compound, symmetry, system, functional, remark, result
monoclinic Ir2 Nb1 Rh6, C2/m, -, DFT (r2SCAN), -, volume per atom 14.2 Å^3/atom
triclinic B1 Ba1 S3, P1, -, r2SCAN+rVV10, -, bulk/shear modulus ratio 1.96; longitudinal wave velocity 3.27 km/s; shear-wave speed c_s 1.80 km/s; mean sound velocity v_m 2.01 km/s; characteristic Debye temperature Θ 204 K; minimum lattice thermal conductivity κ_min 0.45 W/(m K)
tetragonal As4 Be1 Mg1 Sn2, I-4, lithium atom occupying a magnesium lattice site (LiMg), r2SCAN+rVV10 with HSE06 band edges, further charges may be stable, acceptor ionization energy (0/-1) 0.07 eV; (0/-1) defect level below the bottom of the conduction band 1.20 eV
monoclinic C20H14O2S2, C2/c, -, hybrid DFT (HSE06), -, calculated minimum direct band gap 3.00 eV; calculated SOC-corrected band gap 2.97 eV